First-principles data

* CdSnPSb (I212121), V substituting for Sn, 1 in 8: PBEsol+DMFT largest long-lived d-shell local moment in the paramagnetic state 1.904 Bohr magnetons, instantaneous d-shell moment (maximum over sites) 2.513 Bohr magnetons
* CuAgSrBaO4 (Pmmm): PBEsol+DMFT largest long-lived d-shell local moment in the paramagnetic state 0.014 Bohr magnetons, instantaneous d-shell moment (maximum over sites) 0.392 Bohr magnetons, mass enhancement m*/m 1.004
* MnNi2Pd2Cu3 (P4mm), 1 + 1 superlattice: PBEsol+DMFT largest long-lived d-shell local moment in the paramagnetic state 3.671 Bohr magnetons, instantaneous d-shell moment (maximum over sites) 3.803 Bohr magnetons
* PdIn2F5 (P4/mmm): PBEsol+DMFT largest long-lived d-shell local moment in the paramagnetic state 1.661 Bohr magnetons, instantaneous d-shell moment (maximum over sites) 1.742 Bohr magnetons
* α-Ti2O3, ε_[1-100] = +3%, uniaxial: PBEsol+DMFT largest long-lived d-shell local moment in the paramagnetic state 0.158 Bohr magnetons, instantaneous d-shell moment (maximum over sites) 1.325 Bohr magnetons, mass enhancement m*/m 1.356
* Pd5Ni intermetallic (P4/mmm), (110) facet, 5.8 Å thin film: PBEsol+DMFT largest long-lived d-shell local moment in the paramagnetic state 0.846 Bohr magnetons, instantaneous d-shell moment (maximum over sites) 1.067 Bohr magnetons
* Ni2CuSn intermetallic (P4/mmm): PBEsol+DMFT largest long-lived d-shell local moment in the paramagnetic state 0.067 Bohr magnetons, instantaneous d-shell moment (maximum over sites) 0.961 Bohr magnetons, mass enhancement m*/m 1.310
* V2WCN2 (I4/mmm): PBEsol+DMFT largest long-lived d-shell local moment in the paramagnetic state 0.598 Bohr magnetons, instantaneous d-shell moment (maximum over sites) 1.847 Bohr magnetons, mass enhancement m*/m 1.636
* copper oxide CuO (P4_2/mmc), ε_[001] = -2.4%, uniaxial: PBEsol+DMFT largest long-lived d-shell local moment in the paramagnetic state 0.825 Bohr magnetons, instantaneous d-shell moment (maximum over sites) 0.935 Bohr magnetons
* tantalum vanadium nitride Ta4VN5 (P-6m2): PBEsol+DMFT largest long-lived d-shell local moment in the paramagnetic state 0.000 Bohr magnetons, instantaneous d-shell moment (maximum over sites) 1.683 Bohr magnetons
* NbS2 (R-3m): PBEsol+DMFT largest long-lived d-shell local moment in the paramagnetic state 0.155 Bohr magnetons, instantaneous d-shell moment (maximum over sites) 1.676 Bohr magnetons, mass enhancement m*/m 1.113
* Ir4Ni intermetallic (I4/m): PBEsol+DMFT largest long-lived d-shell local moment in the paramagnetic state 0.181 Bohr magnetons, instantaneous d-shell moment (maximum over sites) 1.064 Bohr magnetons, mass enhancement m*/m 1.180
* vanadium iridium telluride V2IrTe6 (C2/m), (110) facet, 7.7 Å thin film: PBEsol+DMFT largest long-lived d-shell local moment in the paramagnetic state 1.968 Bohr magnetons, instantaneous d-shell moment (maximum over sites) 2.561 Bohr magnetons
* Rh6PdPt intermetallic (Cmmm): PBEsol+DMFT largest long-lived d-shell local moment in the paramagnetic state 0.183 Bohr magnetons, instantaneous d-shell moment (maximum over sites) 1.322 Bohr magnetons, mass enhancement m*/m 1.230
* barium nickel palladium antimonide Ba2Ni2Pd2Sb3 (I-4m2): PBEsol+DMFT (remark: doubtful: differences from other cells or methods may come from unequal k-meshes, smearings or other settings) largest long-lived d-shell local moment in the paramagnetic state 0.412 Bohr magnetons, instantaneous d-shell moment (maximum over sites) 0.977 Bohr magnetons, mass enhancement m*/m 1.810
* zirconium titanium carbide Zr2TiC2 (C2/m), (010) facet, 7.0 Å thin film: PBEsol+DMFT largest long-lived d-shell local moment in the paramagnetic state 0.098 Bohr magnetons, instantaneous d-shell moment (maximum over sites) 1.550 Bohr magnetons, mass enhancement m*/m 1.047